First-principles data

Co5Ni (P-62m, hexagonal), (10-10)-oriented surface, 7.4-Å-thick slab by PBEsol+DMFT => largest lasting moment of a d shell in the paramagnet 1.610 μB, largest instantaneous moment of a d shell 1.877 μB, mass enhancement of the quasiparticles 4.021
Mn3Fe4 (I4/mmm, tetragonal) by r²SCAN => mean Bader basin volume (Mn) 12.5 Å³, mean Bader basin volume (Fe) 12.7 Å³